According to r2SCAN, V2AuGa [P4/mmm] has a colour CIELAB (L*) of 75, a colour CIELAB (a*) of 0.00, a colour CIELAB (b*) of -4 and a colour CIELAB (C*) of 4.
According to r2SCAN, La2Ir2Zn [C2/c, no. 15] has a colour CIELAB (L*) of 75, a colour CIELAB (a*) of 3, a colour CIELAB (b*) of -1 and a colour CIELAB (C*) of 3.
At the r2SCAN level, CaAuIn3 [P21/m, no. 11] shows a colour CIELAB (L*) of 84, a colour CIELAB (a*) of 1, a colour CIELAB (b*) of -1 and a colour CIELAB (C*) of 2.
At the r2SCAN level, TaRhPd [I4mm, no. 107] shows a colour CIELAB (L*) of 74, a colour CIELAB (a*) of -2, a colour CIELAB (b*) of -8 and a colour CIELAB (C*) of 9.
At the r2SCAN level, LaMg2In3 [P63/mmc, no. 194] shows a colour CIELAB (L*) of 86, a colour CIELAB (a*) of 1, a colour CIELAB (b*) of 4 and a colour CIELAB (C*) of 4.
According to r2SCAN, SmIrIn2 [Cmcm, no. 63] has a colour CIELAB (L*) of 77, a colour CIELAB (a*) of 2, a colour CIELAB (b*) of -1 and a colour CIELAB (C*) of 2.
According to r²SCAN+rVV10, LaRhBi2 [C2/c, no. 15] has a colour CIELAB (L*) of 76, a colour CIELAB (a*) of 1, a colour CIELAB (b*) of 2 and a colour CIELAB (C*) of 2.
According to r2SCAN, HfGeSe [P4/nmm] has a colour CIELAB (L*) of 70, a colour CIELAB (a*) of -2, a colour CIELAB (b*) of -2 and a colour CIELAB (C*) of 3.
According to r2SCAN, BaPd4B [P6/mmm] has a colour CIELAB (L*) of 75, a colour CIELAB (a*) of -3, a colour CIELAB (b*) of 0.00 and a colour CIELAB (C*) of 3.
According to r2SCAN, CaNiPd2Ga4 [R-3m, no. 166] has a colour CIELAB (L*) of 77, a colour CIELAB (a*) of -1, a colour CIELAB (b*) of 4 and a colour CIELAB (C*) of 4.
According to r2SCAN, Y2Au4Zn5 [Fmmm, no. 69] has a colour CIELAB (L*) of 82, a colour CIELAB (a*) of 0.00, a colour CIELAB (b*) of 9 and a colour CIELAB (C*) of 9.
According to r2SCAN, Cu3Au12Al [P4/mmm, no. 123] has a colour CIELAB (L*) of 82, a colour CIELAB (a*) of 13, a colour CIELAB (b*) of 14 and a colour CIELAB (C*) of 19.
According to r2SCAN, Sr2Nb2O5N [P4/mmm, no. 123] has a colour CIELAB (L*) of 34, a colour CIELAB (a*) of -4, a colour CIELAB (b*) of -13 and a colour CIELAB (C*) of 13.
At the r²SCAN+rVV10 level, In3Se4 [C2/m, no. 12] shows a colour CIELAB (L*) of 64, a colour CIELAB (a*) of -4, a colour CIELAB (b*) of 1 and a colour CIELAB (C*) of 4.
According to r²SCAN+rVV10, C26H22N6S8 [P-1] has a colour CIELAB (L*) of 40, a colour CIELAB (a*) of 16, a colour CIELAB (b*) of 1 and a colour CIELAB (C*) of 16.
At the r2SCAN level, Y4PdSe2S [P2/m] shows a colour CIELAB (L*) of 62, a colour CIELAB (a*) of 3, a colour CIELAB (b*) of 1 and a colour CIELAB (C*) of 3.
At the r2SCAN level, Y4Al5Si2 [P2/m, no. 10] shows a colour CIELAB (L*) of 77, a colour CIELAB (a*) of 2, a colour CIELAB (b*) of 0.00 and a colour CIELAB (C*) of 2.
At the r2SCAN level, YZrCu2Ga2 [P-6m2, no. 187] shows a colour CIELAB (L*) of 73, a colour CIELAB (a*) of 2, a colour CIELAB (b*) of 1 and a colour CIELAB (C*) of 2.
At the r2SCAN level, MgAg3Au [Cmcm, no. 63] shows a colour CIELAB (L*) of 95, a colour CIELAB (a*) of -4, a colour CIELAB (b*) of 16 and a colour CIELAB (C*) of 16.
At the r2SCAN level, Mg2Rh5Ge [Pbam, no. 55] shows a colour CIELAB (L*) of 82, a colour CIELAB (a*) of 1, a colour CIELAB (b*) of 0.00 and a colour CIELAB (C*) of 1.
According to r2SCAN, Ti4Ru3Al [Pmmm, no. 47] has a colour CIELAB (L*) of 80, a colour CIELAB (a*) of 1, a colour CIELAB (b*) of 0.00 and a colour CIELAB (C*) of 1.
According to r2SCAN, Ti5Mn4Au [P4/mmm, no. 123] has a colour CIELAB (L*) of 78, a colour CIELAB (a*) of -1, a colour CIELAB (b*) of 2 and a colour CIELAB (C*) of 2.
According to r2SCAN, Zr2As2TeS [Imm2, no. 44] has a colour CIELAB (L*) of 72, a colour CIELAB (a*) of -1, a colour CIELAB (b*) of 3 and a colour CIELAB (C*) of 3.
According to r2SCAN, CaRuSi [P4/nmm, no. 129] has a colour CIELAB (L*) of 71, a colour CIELAB (a*) of -6, a colour CIELAB (b*) of 7 and a colour CIELAB (C*) of 9.